Computed values

V4Cr2O13 [P21/c]
functional: r²SCAN+U
unit cell volume (Z = 4): 1100 Å³

IrPt [P4/mmm]
functional: N12
unit cell volume: 29.28 Å³
number of atoms in the cell: 2